DFT results

crystal & symmetry & functional & result \\
\hline
Ba2AgAu2 & P4/mbm, tetragonal & r2SCAN & mean Bader charge (Ba) 1.28 e; mean Bader charge (Ag) -0.54 e; mean Bader charge (Au) -1.02 e \\
AgNp2I8 & C2/m & r2SCAN+rVV10 & mean Bader charge (Ag) 0.42 e; mean Bader charge (Np) 1.82 e; mean Bader charge (I) -0.51 e \\
SrSnOTe & Pnma & r2SCAN+rVV10 & mean Bader charge (Sr) 1.55 e; mean Bader charge (Sn) 0.85 e; mean Bader charge (O) -1.40 e; mean Bader charge (Te) -1.01 e \\
LaPdZn11 & C2/m, monoclinic & r2SCAN & mean Bader charge (La) 1.40 e; mean Bader charge (Pd) -0.81 e; mean Bader charge (Zn) -0.05 e \\
Ba2Pd6InP & R-3m & r2SCAN & mean Bader charge (Ba) 1.34 e; mean Bader charge (Pd) -0.48 e; mean Bader charge (In) 0.38 e; mean Bader charge (P) -0.19 e \\
Sr4HgI8 & Cm, monoclinic & r2SCAN+rVV10 & mean Bader charge (Sr) 1.55 e; mean Bader charge (Hg) -0.01 e; mean Bader charge (I) -0.77 e \\
Mg2NiZn2 & Ibam, orthorhombic & r2SCAN & mean Bader charge (Mg) 1.47 e; mean Bader charge (Ni) -1.15 e; mean Bader charge (Zn) -0.89 e \\
Zn5Al4 & I4/mmm, tetragonal & r2SCAN & mean Bader charge (Zn) -0.33 e; mean Bader charge (Al) 0.41 e \\
V2CuGa & P4/mmm & r2SCAN & mean Bader charge (V) 0.65 e; mean Bader charge (Cu) -0.76 e; mean Bader charge (Ga) -0.54 e \\
Sc6NiTe2 & P-62m & r2SCAN & mean Bader charge (Sc) 1.18 e; mean Bader charge (Ni) -3.23 e; mean Bader charge (Te) -1.91 e \\
CrCo3P4 & Pm, monoclinic & r2SCAN & mean Bader charge (Cr) 0.88 e; mean Bader charge (Co) 0.23 e; mean Bader charge (P) -0.39 e \\
NiRh3Ge4 & Pm, monoclinic & r2SCAN & mean Bader charge (Ni) -0.07 e; mean Bader charge (Rh) -0.45 e; mean Bader charge (Ge) 0.35 e \\
Sr4Pt & Pm-3m & r2SCAN & mean Bader charge (Sr) 0.63 e; mean Bader charge (Pt) -2.52 e \\
Ti2Mn2CoIrSi2 & P-4m2, tetragonal & r2SCAN & mean Bader charge (Ti) 1.38 e; mean Bader charge (Mn) -0.13 e; mean Bader charge (Co) -0.78 e; mean Bader charge (Ir) -1.81 e; mean Bader charge (Si) 0.04 e \\
Sn3As2Te6 & R-3m, rhombohedral & r2SCAN+rVV10 & mean Bader charge (Sn) 0.67 e; mean Bader charge (As) 0.18 e; mean Bader charge (Te) -0.40 e \\
Sc3Cu2Zn3 & P-62m, hexagonal & r2SCAN & mean Bader charge (Sc) 1.53 e; mean Bader charge (Cu) -1.26 e; mean Bader charge (Zn) -0.69 e \\